Calculated properties

Crystal, Symmetry, Case, Method, Calculated band gap [eV]
orthorhombic CdTl₂Cl₄, "Pbam, #55", -, HSE06, 3.72
cubic Sn₇C, "P4̄3m, #215", +1.5% shear deformation between [001] and [110], HSE06, 0.00
Ta2CO, P4/mmm, -, r2SCAN+rVV10, 0.00
C12H22F3OP, Cc, -, HSE06, 5.11
hexagonal Ga₃RuCo₂Zr₃, "P6̄2m, #189", -, r2SCAN, 0.00
tetragonal ordered Rb₀.₅Na₀.₅CaP, "P4mm, #99", -, HSE06, 1.76
tetragonal Rh₃TiHf₂, "P4/mmm, #123", -, HISS, 0.00
monoclinic Pb₂Li₂Se₃, "C2/m, #12", -, HSE06, 1.25